With DFT (r2SCAN), we obtain for SrHAsO4 (space group #13) a conduction-band effective mass of 0.47 mₑ.

With PET-OMAD-S (machine-learned potential), we obtain for In3P2As (space group #44) a bulk modulus B of 61 GPa.

With r²SCAN with HSE06 band edges, we obtain for O vacancy in BiCuW2O8 (space group P-1) (site 2i at 0.5 0.73 0.92) a double acceptor level (−1/−2) above Ev of 1.75 eV and a double acceptor level (−1/−2) below Ec of 0.60 eV.

With HSE06 + spin-orbit coupling, we obtain for TlInS2-III (space group #194) a 600 K thermoelectric power (TEP) without doping of -72 μV/K and a 900 K thermoelectric power (TEP) without doping of -67 μV/K.

With r²SCAN with HSE06 band edges, we obtain for Sn on Ag's site in AgSnO(AsO4) (space group C2/c) (in equilibrium with the phases into which the crystal would decompose) (remark: further charges may be stable) a midgap formation energy of 1.89 eV.

With r²SCAN with HSE06 band edges, we obtain for the Ga vacancy (V(Ga)) in ordered AgCd0.5Zn1.5GaS4 (space group #1) (site 1a at 0.49 0.34 1.0, in the growth that favours it most) an E_form at the VBM (q = -3) of 7.27 eV.

With DFT (r2SCAN), we obtain for Fe2Ni7 (space group #189) a second-order elastic constant C11 of 354 GPa, a second-order elastic constant C12 of 161 GPa, a second-order elastic constant C13 of 114 GPa, a second-order elastic constant C33 of 386 GPa and a second-order elastic constant C44 of 50.0 GPa.

Calculations on Mg4AgGa2 (space group #65) with DFT (r2SCAN) yield an unscreened free-electron (Drude) plasma energy of 6.57 eV, a minimum Drude plasma frequency over polarization directions of 5.81 eV, a lowest volume plasmon energy Ep of 11.43 eV, a localised surface plasmon Q factor (−ε1/ε2) for 633 nm light of 0.40, a solar absorptance αs (opaque) of 26 % and a fraction of daylight transmitted by a 10-nm-thick film of 16 %.

With r²SCAN + spin-orbit coupling, we obtain for holes in Cu2MgSiTe3S (space group Cm) (remark: The undoped crystal's own electrons and holes change the coefficient by 10 μV/K or more up to 10¹⁸ per cm³ at 900 K, and the second set's often at heavier doping and lower temperature too. Those values hang on the gap, and on giving electrons and holes the same relaxation time. r2SCAN usually makes a gap too narrow. HSE06 gives these bands a gap of 1.62 eV) a Seebeck coefficient S at T = 600 K and doping concentration 1e+18 cm⁻³ of 599 μV/K, a Seebeck coefficient S at T = 600 K and doping concentration 1e+19 cm⁻³ of 404 μV/K, a Seebeck coefficient S at T = 600 K and doping concentration 1e+20 cm⁻³ of 232 μV/K and a Seebeck coefficient S at T = 600 K and doping concentration 1e+21 cm⁻³ of 116 μV/K.

With r²SCAN+rVV10, we obtain for Ag2CdSiSe3S (space group #8) a maximum phonon frequency of 502 cm⁻¹, a highest LO phonon frequency at Γ of 502 cm⁻¹, an average phonon wavenumber of 164 cm⁻¹, an equivalent Debye temperature for the first phonon frequency moment of 315 K, a largest frequency gap in the phonon band structure of 115 cm⁻¹ and a zero-point energy of 30.5 meV/atom.

With MACE-MPA-0 (machine-learned potential), we obtain for SrScPd2Al (space group #119) a modulus of rigidity (Hill average) of 24.35 GPa, a Young's modulus (Voigt–Reuss–Hill average) of 64.04 GPa, a C11 of 78.05 GPa, a C12 of 48.32 GPa, a C13 of 44.95 GPa and a C33 of 86.96 GPa.

Calculations on SrO4 (space group #10) with DFT-LDA yield a min. optical phonon freq. at Γ (imag. as negative) of 30.57 cm⁻¹.

Calculations on a Sn(110) (I41/amd)/SeO2(100) (P42/mbc) stack with r²SCAN+rVV10 with HSE06 band edges (remark: this method failed a lab check: a barrier's change between two metals on one substrate) yield an electron injection barrier of 1.84 eV and a hole injection barrier of 3.18 eV.

Calculations on the Te vacancy (V(Te)) in Cu2HgSiTe3Se (space group #8) (site 2a at 0.64 0 0.21, in the growth that favours it most) with r²SCAN+rVV10 with HSE06 band edges (remark: further charges may be stable) yield a midgap formation energy of 1.71 eV.

Calculations on Ba2SrO3 (space group Immm) with DFT (r2SCAN) yield a dν/dP of the highest-wavenumber mode of 4.8 cm-1/GPa, a −d ln ω_max/d ln V of 1.17, a minimum mode Grüneisen parameter γ_min (ω ≥ 50 cm-1) of 0.8 and a bulk modulus of 80 GPa.

With HSE06 + spin-orbit coupling, we obtain for holes in ordered Mg0.25Hg0.75Te (space group #215) a maximum PF/τ at 900 K with a Seebeck coefficient of at least 100 μV/K in magnitude of 30 ×10¹⁰ W/(m K² s).